Task: estimate the r²SCAN + SOC result for holes in Ag2MgSiTe4 (I-42m) (remark: The undoped crystal's own electrons and holes change the coefficient by 10 μV/K or more up to 10¹⁸ per cm³ at 900 K, and the second set's often at heavier doping and lower temperature too. Those values hang on the gap, and on giving electrons and holes the same relaxation time. r2SCAN usually makes a gap too narrow. HSE06 gives these bands a gap of 1.22 eV).
Answer: highest power factor over relaxation time (300 K) 10 ×10¹⁰ W/(m K² s), highest power factor over relaxation time (600 K) 30 ×10¹⁰ W/(m K² s) and highest power factor over relaxation time (900 K) 48 ×10¹⁰ W/(m K² s)